{"formula": "Ba6Zn2HgIn3", "sg": "Immm, No. 71", "xc": "optB88-vdW", "remark": "doubtful: it includes the strain energy of another functional's geometry", "heat of formation [eV per atom]": -0.46}
{"formula": "In2Se5", "sg": "C2, No. 5", "xc": "r²SCAN+rVV10", "heat of formation [eV per atom]": -0.44}
{"formula": "scandium monotelluride", "sg": "P-3m1, No. 164", "xc": "r²SCAN+rVV10", "heat of formation [eV per atom]": -1.32}
{"formula": "BaSrZn6In", "sg": "P-3m1, No. 164", "case": "P-3m1-type order, 0% pairs of dissimilar atoms", "xc": "r²SCAN", "heat of formation [eV per atom]": -0.22}
{"formula": "ScRhCuAl", "sg": "F-43m, No. 216", "xc": "r²SCAN", "heat of formation [eV per atom]": -0.71}
{"formula": "ZrNiGe", "sg": "Pnma, No. 62", "xc": "SevenNet-0 (machine-learned potential)", "heat of formation [eV per atom]": -0.81}
{"formula": "CsK2P2", "sg": "C2/m", "xc": "r²SCAN+rVV10", "heat of formation [eV per atom]": -0.48}
{"formula": "Zr6ZnSn2", "sg": "P-62m", "xc": "r²SCAN", "heat of formation [eV per atom]": -0.44}
{"formula": "KTlZn2P2", "sg": "P-3m1", "xc": "PET-OMat-S (machine-learned potential)", "heat of formation [eV per atom]": -0.29}
{"formula": "MgTiZn", "sg": "P4/nmm, No. 129", "xc": "r²SCAN+SOC", "heat of formation [eV per atom]": -0.11}
{"formula": "Pd3CuIn2", "sg": "P4/mmm, No. 123", "xc": "HSE06", "heat of formation [eV per atom]": -0.59}
{"formula": "Cs2SrZn2S4", "sg": "C2/m, No. 12", "xc": "optB88-vdW", "heat of formation [eV per atom]": -1.45}